DFT results

Within HSE06 hybrid DFT, Sr15CdSn16O48 in I-42m is found to have a cell volume of 2101 Å³ and a number of atoms in the cell of 160.
Rb₃NaMg₄F₁₂ in Im-3m was studied in DFT (PBE), where its unit cell volume (40 atoms) equals 546.4 Å³.
Au₇Sb in Fm-3m was studied in r2SCAN meta-GGA, where its cell volume equals 592.0 Å³ and its number of atoms in the cell equals 32.
Ti₂Se₃ in C2/m was studied in r2SCAN meta-GGA, where its conventional cell volume equals 412.6 Å³ and its number of atoms in the cell equals 20.
ThTiGeO₆ in P312 was studied in HSE06 hybrid DFT, where its conventional cell volume equals 109.5 Å³ and its number of formula units Z equals 1.
CsRbP₂F₈ in C2 was studied in SevenNet-l3i5+D3(BJ) (machine-learned potential), where its cell volume equals 472.7 Å³ and its number of atoms in the cell equals 24.
Within vdW-DF-cx, Hf3S5Te in P31m is found to have a cell volume (Z = 1) of 213.7 Å³.
Within DFT (PBEsol), TiSi₃O₈ in P2/m is found to have a conventional cell volume of 101.7 Å³ and a number of formula units Z of 1.
Within r2SCAN meta-GGA, SrIn2O4 in Pnma is found to have a cell volume V (28 atoms) of 372.1 Å³ and a volume per atom of 13.29 Å³.
Within HSE06 hybrid DFT, KAlBiH in P3m1 is found to have a unit cell volume of 106.7 Å³ and a number of atoms in the cell of 4.
Ba₃Si₂As₄ in C2/c was studied in r2SCAN+rVV10, where its volume of the conventional unit cell (36 atoms) equals 1025 Å³ and its volume per atom equals 28.46 Å³.
Within MACE-MPA-0+D3(BJ) (machine-learned potential), K₂NaNb₃Se₉ in P3m1 is found to have a unit cell volume of 395.3 Å³ and a number of atoms in the cell of 15.
BaGa₂Al₄ in Cmmm was studied in MACE-MPA-0 (machine-learned potential), where its unit-cell volume (Z = 2) equals 305.7 Å³.
AuAsSn₂O₆ in Pmm2 was studied in MACE-MPA-0 (machine-learned potential), where its cell volume equals 137.1 Å³ and its number of formula units Z equals 1.
Within r2SCAN meta-GGA, Ni3PtAl4 in P4/mmm is found to have a cell volume of 99.36 Å³, a number of atoms in the cell of 8 and a volume per atom of 12.42 Å³.
indium nitride in P6₃/mmc was studied in DFT (PBEsol), where its unit cell volume (4 atoms) equals 51.75 Å³.
Within r2SCAN meta-GGA, TmCuSn in P6₃/mmc is found to have a cell volume V (6 atoms) of 125.3 Å³.
Within r2SCAN+rVV10, YBiAl₂Se₆ in Pm is found to have a volume of the unit cell (10 atoms) of 282.1 Å³.
Ba2SrMoO6 in Fm-3m was studied in r2SCAN meta-GGA, where its cell volume V (Z = 4) equals 635.2 Å³ and its volume per atom equals 15.88 Å³.
zinc indium selenide in P-42m was studied in r2SCAN meta-GGA, where its unit cell volume equals 191.9 Å³ and its number of atoms in the cell equals 7.
Within r2SCAN meta-GGA, Ca₄Rh₆TlP₆ in Im-3m is found to have a volume of the unit cell of 594.7 Å³, a number of atoms in the cell of 34 and a volume per atom of 17.49 Å³.
Within r2SCAN meta-GGA, Tc₂O₃F₃ in R-3 is found to have a unit cell volume (hexagonal axes) of 1308 Å³ and a number of formula units Z of 12.
cubic strontium fluoride in Fm-3m was studied in r2SCAN+rVV10, where its conventional cell volume (Z = 4) equals 192.5 Å³.
Within EAM (force field), L10 NiCu is found to have a unit cell volume of 22.68 Å³, a number of formula units Z of 1 and a volume per atom of 11.34 Å³.
CsRbPtH₄ in I-4m2 was studied in HSE06 hybrid DFT, where its unit cell volume (14 atoms) equals 324.6 Å³ and its volume per atom equals 23.19 Å³.
Within r2SCAN meta-GGA, K4BeAsP in R3m is found to have a volume of the conventional unit cell (hexagonal axes, 21 atoms) of 698.9 Å³.
TiNbN2 in R-3m was studied in r2SCAN meta-GGA, where its cell volume (hexagonal axes) equals 121.2 Å³ and its number of atoms in the cell equals 12.
Within MACE-MPA-0 (machine-learned potential), Rb₃K₃OTe₂ in Fmm2 is found to have a conventional cell volume (Z = 4) of 1374 Å³.
Within r2SCAN meta-GGA, SbO2 in P-1 is found to have a unit cell volume (24 atoms) of 425.0 Å³.
Within r2SCAN meta-GGA, La₂GaN₃ in C2/c is found to have a cell volume of 747.8 Å³ and a number of formula units Z of 8.
Within r2SCAN meta-GGA, TiNi₃Au₂ in Cmmm is found to have a cell volume of 161.7 Å³ and a number of atoms in the cell of 12.
Within r2SCAN meta-GGA, GdPaO₄ in I4₁/amd is found to have a unit cell volume of 315.6 Å³ and a number of formula units Z of 4.